{"formula": "CaBePH", "sg": "P3m1", "xc": "HSE06", "magnetization M [μB per atom]": 0.00}
{"formula": "TaMnSb2", "sg": "P-3m1", "xc": "r2SCAN", "magnetization M [μB per atom]": 0.96}
{"formula": "NH₃F", "sg": "R3̄m", "xc": "r2SCAN+D3", "magnetization M [μB per atom]": 0.00}
{"formula": "CaGa₂SiO₆", "sg": "P2₁/c", "xc": "r2SCAN", "magnetization M [μB per atom]": 0.00}
{"formula": "Cs₃Rb₂OBr₃", "sg": "P4/mmm", "xc": "r2SCAN+rVV10", "magnetization M [μB per atom]": 0.00}
{"formula": "Th₄BC₂", "sg": "I4/mmm", "xc": "r2SCAN", "magnetization M [μB per atom]": 0.00}
{"formula": "Sc₂ZrSi₂ (scandium zirconium silicide)", "sg": "P4/mbm", "xc": "r2SCAN", "magnetization M [μB per atom]": 0.00}
{"formula": "NaInS₂ (sodium indium sulfide)", "sg": "R3̄m", "xc": "r2SCAN", "magnetization M [μB per atom]": 0.00}
{"formula": "Ni2In-type SrF2", "sg": "P63/mmc", "xc": "r2SCAN0", "magnetization M [μB per atom]": 0.00}
{"formula": "Ca-La-Ir compound CaLaIr₄", "sg": "R3̄m", "xc": "r2SCAN", "magnetization M [μB per atom]": 0.00}
{"formula": "Y₃InSb₄O₁₆", "sg": "P2", "xc": "HSE06", "magnetization M [μB per atom]": 0.00}
{"formula": "RbLi3F4", "sg": "P-62c", "xc": "r2SCAN", "magnetization M [μB per atom]": 0.00}
{"formula": "BaNiSe₂ (barium nickel selenide)", "sg": "P4/nmm", "xc": "r2SCAN", "magnetization M [μB per atom]": 0.00}
{"formula": "RhCuH₂ (rhodium copper hydride)", "sg": "R3̄m", "xc": "r2SCAN", "magnetization M [μB per atom]": 0.00}
{"formula": "Cs₃CrF₅ (cesium chromium fluoride)", "sg": "P4/mmm", "xc": "r2SCAN+U", "remark": "the magnetic order is undecided", "magnetization M [μB per atom]": 0.44}
{"formula": "Br₄Cl₃F", "sg": "Amm2", "xc": "r2SCAN+rVV10", "magnetization M [μB per atom]": 0.00}